Simulation summary

rigid-ion Morse (force field) run on Sr2ZrSnO6 in C2/m, monoclinic finished: cell volume V = 274.9 Å³, number of formula units Z = 2, volume per atom = 13.74 Å³
DFT (LDA) run on cubic strontium zirconium oxide in Pm-3m, cubic finished: cell volume V = 68.69 Å³, number of formula units Z = 1, volume per atom = 13.74 Å³
DFT-r2SCAN run on HoPt in Cmcm finished: cell volume V (Z = 4) = 172.0 Å³, volume per atom = 21.50 Å³
DFT-PBEsol run on In2Ga3As5 in C2, monoclinic finished: cell volume V = 494.9 Å³, number of formula units Z = 2
MACE-MPA-0 (machine-learned potential) run on SnSiO4 in P-42_1m, tetragonal finished: cell volume V = 122.1 Å³, number of atoms in the cell = 12
DFT-r2SCAN run on Li6ZnS4 in P6_3mc, hexagonal finished: cell volume V (22 atoms) = 352.8 Å³, volume per atom = 16.04 Å³
DFT-PBEsol run on Zn2STe in P3m1, trigonal finished: cell volume V = 93.85 Å³, number of atoms in the cell = 4, volume per atom = 23.46 Å³
DFT-PBEsol run on Ni2Ga2Ge in P-3m1, trigonal finished: cell volume V (Z = 1) = 68.20 Å³
DFT-r2SCAN run on ScPd3Zn2 in Cmmm, orthorhombic finished: cell volume V = 180.5 Å³, number of atoms in the cell = 12
DFT-HSE06 run on Nd8BiO4(AsO4)7 in P1, triclinic finished: cell volume V = 653.3 Å³, number of formula units Z = 1, volume per atom = 13.61 Å³
Stillinger-Weber (force field) run on Cd2SSe in P3m1, trigonal finished: cell volume V = 104.9 Å³, number of formula units Z = 1
DFT-r2SCAN run on delafossite CuScO2 in R-3m finished: cell volume V (hexagonal axes, Z = 3) = 152.5 Å³
DFT-PBE run on MgPb2S2Se in Immm, orthorhombic finished: cell volume V = 299.5 Å³, number of atoms in the cell = 12, volume per atom = 24.96 Å³
DFT-r2SCAN run on NaBaIrF6 in P312, trigonal finished: cell volume V = 151.8 Å³, number of formula units Z = 1
r2SCAN+U run on Al2Ti3O5 in C2/c, monoclinic finished: cell volume V (80 atoms) = 816.8 Å³, volume per atom = 10.21 Å³
PET-OMat-S (machine-learned potential) run on Zr3TiZnAl3 in Pm, monoclinic finished: cell volume V = 147.2 Å³, number of formula units Z = 1